Simulation summary

Within r2SCAN meta-GGA, monoclinic CsKLiH$_{3}$ in P2$_{1}$/m is found to have a mean Bader basin volume (Cs) of 40.6 Å³, a mean Bader basin volume (K) of 23.7 Å³, a mean Bader basin volume (Li) of 4.2 Å³ and a mean Bader basin volume (H) of 20.3 Å³. Within r2SCAN+rVV10, monoclinic C$_{15}$H$_{12}$Br$_{2}$N$_{2}$O$_{3}$ in Cc is found to have a mean Bader charge (C) of 0.24 e, a mean Bader charge (H) of 0.16 e, a mean Bader charge (O) of -1.21 e, a mean Bader charge (N) of -0.84 e and a mean Bader charge (Br) of -0.08 e. Within r2SCAN+rVV10, the (100) face of tetragonal lead tellurite is found to have a surface semilocal electron affinity of 2.66 eV and a surface semilocal ionisation energy of 5.77 eV. Within r2SCAN meta-GGA, tetragonal YbNi$_{4}$As$_{2}$ in P4$_{2}$/mnm is found to have a shear modulus of 67.1 GPa, a Young's modulus of 175 GPa, a Poisson ratio of 0.31, a density of 9.63 g/cm³, a hydrostatic bulk modulus of 150 GPa and a universal anisotropy index of 0.29. A tellurium vacancy (VTe) in monoclinic Cu$_{2}$ZnSiTe$_{2}$S$_{2}$ in C2 was studied in r2SCAN with HSE06 band edges, where its emission width at 300 K (electron capture at charge +2) equals 0.28 eV. P(010) [Cmce]/CuGaSe$_{2}$(110) [I-42d] was studied in r2SCAN+rVV10, where its work of separation equals 0.254 J/m², its shortest distance across equals 3.30 Å and its interface dipole equals 0.0804 eV. Within r2SCAN+rVV10, monoclinic RaP$_{3}$ in P2$_{1}$/c is found to have an energy above hull of 0.0 meV/atom, a cohesive energy of 3.86 eV/atom, a density of 5.04 g/cm³ and a formation energy with spin-orbit coupling of -0.782 eV/atom. trigonal Mn$_{4}$B$_{2}$S$_{6}$O$_{25}$ in P-3 was studied in r2SCAN+U and HSE06, where its electronic permittivity equals 2.59, its ionic permittivity equals 3.91, its refractive index equals 1.61, its birefringence equals 0.002, its reflectance below the gap equals 0.055 and its electronic polarisability equals 36.9 Å³ per formula unit. Within HSE06 + SOC, orthorhombic Ba$_{2}$SrBi$_{2}$ in Cmc2$_{1}$ is found to have a undoped Seebeck coefficient with scattering by density of states (600 K) of -578 μV/K and a undoped Seebeck coefficient with scattering by density of states (900 K) of -438 μV/K. Within r2SCAN meta-GGA, tetragonal YCu$_{4}$Al$_{8}$ in I4/mmm is found to have a rms displacement along one axis at 298 K (Y) of 0.069 Å, a rms displacement along one axis at 298 K (Cu) of 0.083 Å and a rms displacement along one axis at 298 K (Al) of 0.080 Å. orthorhombic Rb$_{2}$Co$_{2}$RhS$_{4}$ in Fmmm was studied in r2SCAN shifted to the HSE06 gap, where its refractive index at 589 nm (along a) equals 3.07, its refractive index at 589 nm (along b) equals 2.00 and its refractive index at 589 nm (along c) equals 2.78. Within r2SCAN with HSE06 band edges, a carbon-for-arsenic substitution (CAs) in cubic InAl$_{3}$As$_{4}$ in P-43m is found to have a transition level above valence band (0/-1) of 0.09 eV and a transition level below conduction band (0/-1) of 2.09 eV.